formula & symmetry & theory & result \\
\hline
Zr$_6$GaO & R$\bar{3}$ & GGA-PBEsol & volume of the unit cell (hexagonal axes, 24 atoms) 455.6 Å³ \\
InSbSe & Pm & r2SCAN+rVV10 & volume of the unit cell (6 atoms) 200.3 Å³; volume per atom 33.38 Å³ \\
ordered In$_{0.4}$Ga$_{0.6}$As & Imm2 & GGA-PBE & volume of the unit cell (20 atoms) 519.8 Å³; volume per atom 25.99 Å³ \\
HoAgBi$_2$ & P4/nmm & r2SCAN+rVV10 & volume of the unit cell 204.3 Å³; number of atoms in the cell 8 \\
BiAlTeO$_6$ & P312 & r2SCAN+rVV10 & volume of the unit cell (9 atoms) 111.1 Å³; volume per atom 12.34 Å³ \\
MgIr$_5$B$_4$ & Cmmm & r²SCAN & volume of the unit cell 255.4 Å³; number of atoms in the cell 20 \\
ZrTiC$_2$ & R$\bar{3}$m & PET-OMAD-S (machine-learned potential) & volume of the unit cell (hexagonal axes) 135.8 Å³; number of formula units Z 3 \\
AlSiCN & P3m1 & GGA-PBEsol & volume of the unit cell 41.67 Å³; number of formula units Z 1 \\